First-principles data

Task: estimate the HSEsol result for NaAgSiS₃ in Cc.
Answer: cell volume (24 atoms) 532.1 Å³

Q: What does PBEsol give for SrLiCuO₂ (strontium lithium copper oxide) in P4̄m2?
A: The unit cell volume (Z = 4) is 276.8 Å³.

Q: What does PBEsol give for Sc₃₅FeSb₁₈P₁₈ in P3m1?
A: The volume of the unit cell is 1501 Å³ and the number of atoms in the cell is 72.

Task: estimate the HSEsol result for YScCl3 in C2/m.
Answer: unit-cell volume (Z = 4) 503.4 Å³ and volume per atom 25.17 Å³

Task: estimate the PBE+U result for Cs₂FeF₇ (cesium iron fluoride) in Fm3̄m.
Answer: volume of the unit cell 789.2 Å³, number of formula units Z 4 and volume per atom 19.73 Å³

Task: estimate the MACE-MPA-0 (machine-learned potential) result for intermetallic Ta₃WCo₂ in Fmm2.
Answer: volume of the conventional unit cell (Z = 4) 363.9 Å³

Q: What does r2SCAN give for intermetallic Mg₈In₃Ga₂ in Cmmm?
A: The unit-cell volume (26 atoms) is 604.8 Å³.

Q: What does HSE06+D3 give for InAsTe2 in R-3m?
A: The volume of the conventional unit cell (hexagonal axes) is 321.7 Å³ and the number of atoms in the cell is 12.

Task: estimate the HSE06 result for La₂Sn₃O₉ (lanthanum tin oxide) in P6₃/mmc.
Answer: volume of the conventional unit cell 422.2 Å³, number of formula units Z 2 and volume per atom 15.08 Å³

Task: estimate the MACE-MPA-0 (machine-learned potential) result for intermetallic PdPb₂ in I4/mcm.
Answer: unit cell volume 291.8 Å³ and number of atoms in the cell 12

Q: What does PBEsol give for MoRuN (molybdenum ruthenium nitride) in P4/nmm?
A: The unit cell volume (Z = 2) is 67.43 Å³.

Q: What does AM05 give for intermetallic TiVW in P4/nmm?
A: The conventional cell volume is 89.17 Å³, the number of atoms in the cell is 6 and the volume per atom is 14.86 Å³.

Task: estimate the r²SCAN+rVV10 result for Cs₂Rb₃BaCl₆ (cesium rubidium barium chloride) in C2/m.
Answer: cell volume V (24 atoms) 875.0 Å³

Q: What does r²SCAN+rVV10 give for Cs₂Pu₂ZrS₆ (cesium plutonium zirconium sulfide) in C2/m?
A: The cell volume V is 674.5 Å³ and the number of formula units Z is 2.

Task: estimate the PET-MAD-S 1.6+D3(BJ) (machine-learned potential) result for Ca3PCl3 in Pm-3m.
Answer: unit-cell volume 180.4 Å³ and number of atoms in the cell 7

Q: What does r2SCAN give for Ag2H in P-3m1?
A: The volume of the unit cell is 37.72 Å³ and the number of formula units Z is 1.

Q: What does r²SCAN+U give for KCr4O8 in I4/m?
A: The unit cell volume is 280.8 Å³, the number of formula units Z is 2 and the volume per atom is 10.80 Å³.

Task: estimate the MACE-MPA-0 (machine-learned potential) result for intermetallic LuYCu₆ in R3̄m.
Answer: unit cell volume (hexagonal axes, Z = 3) 407.3 Å³

Task: estimate the PBEsol result for ordered InTe₀.₅Se₀.₅ in P4/mmm.
Answer: volume of the conventional unit cell (4 atoms) 107.9 Å³ and volume per atom 26.98 Å³

Task: estimate the PBEsol result for Fe3GaAl2 in P4/mmm.
Answer: conventional cell volume (6 atoms) 69.11 Å³ and volume per atom 11.52 Å³

Task: estimate the r2SCAN result for intermetallic ScCoAl₂ in Cmcm.
Answer: unit cell volume 251.2 Å³ and number of formula units Z 4

Task: estimate the HSE06 result for SrCu₇Mn₄AlGe₃Se₁₆ in P1.
Answer: unit cell volume 757.8 Å³, number of formula units Z 1 and volume per atom 23.68 Å³

Task: estimate the PBEsol result for ZnIn₂Se₂S₂ in Cmm2.
Answer: volume of the conventional unit cell (Z = 2) 349.5 Å³ and volume per atom 24.97 Å³

Q: What does PBEsol give for Ir₂CS in P6₃/mmc?
A: The conventional cell volume is 100.9 Å³, the number of atoms in the cell is 8 and the volume per atom is 12.62 Å³.

Q: What does LDA give for Mg₅S₄Se in I4̄m2?
A: The unit cell volume is 461.5 Å³, the number of formula units Z is 2 and the volume per atom is 23.08 Å³.

Task: estimate the PBEsol result for CSi₃ in Fmm2.
Answer: unit-cell volume 244.5 Å³ and number of formula units Z 4

Q: What does r2SCAN give for antifluorite dilithium selenide in Fm3̄m?
A: The unit cell volume (Z = 4) is 213.3 Å³ and the volume per atom is 17.77 Å³.

Task: estimate the PBEsol result for V3Au in Pm-3m.
Answer: conventional cell volume 56.35 Å³ and number of atoms in the cell 4

Q: What does r²SCAN+D3(BJ) give for CuAlCl₄ (cuprous tetrachloroaluminate) in C2?
A: The unit-cell volume is 282.1 Å³ and the number of formula units Z is 2.

Q: What does vdW-DF3-opt2 give for intermetallic NbMo in Cmmm?
A: The unit cell volume is 65.93 Å³ and the number of formula units Z is 2.

Task: estimate the PBEsol result for LaHfGe₃ (lanthanum hafnium germanide) in P6₃/mmc.
Answer: cell volume 212.8 Å³ and number of atoms in the cell 10

Task: estimate the PBE result for ordered Ta₀.₅Nb₀.₅C in P6̄m2.
Answer: unit cell volume 52.67 Å³, number of atoms in the cell 4 and volume per atom 13.17 Å³